Computed values

| Formula | Space group | Theory | Remark | Result |
|---|---|---|---|---|
| CsPbMnCl6 | P1 | DFT-HSE06 | - | sizes of the largest moments within atomic spheres (Mn) 3.70 μB |
| NdYbSe3 | #63 | DFT-HSE06 | 4f moments left out | sizes of the largest moments within atomic spheres (Yb) 0.95 μB |
| RuPO4 | #63 | DFT-HSE06 | - | sizes of the largest moments within atomic spheres (Ru) 0.64 μB |
| Ag3BrCl4 | #9 | DFT-HSE06 | - | sizes of the largest moments within atomic spheres (Ag) 0.31 μB; sizes of the largest moments within atomic spheres (Br) 0.30 μB; sizes of the largest moments within atomic spheres (Cl) 0.18 μB |
| FrCu2Cl6 | #12 | DFT-HSE06 | - | sizes of the largest moments within atomic spheres (Cu) 0.45 μB |
| Ga2AlCrO6 | R3 | DFT-HSE06 | - | sizes of the largest moments within atomic spheres (Cr) 2.46 μB |
| Mn2ZrNbO8 | #65 | DFT-HSE06 | - | sizes of the largest moments within atomic spheres (Mn) 3.07 μB |
| Nb2MoO6 | #12 | DFT-HSE06 | - | sizes of the largest moments within atomic spheres (Mo) 1.59 μB; sizes of the largest moments within atomic spheres (Nb) 0.31 μB |
| Ho-124 (Ba2HoCu4O8) | - | DFT-HSE06 | 4f moments left out | sizes of the largest moments within atomic spheres (Cu) 0.68 μB |
| C40H24F4N2O8Ru2 | #2 | DFT-HSE06 | - | sizes of the largest moments within atomic spheres (Ru) 0.74 μB |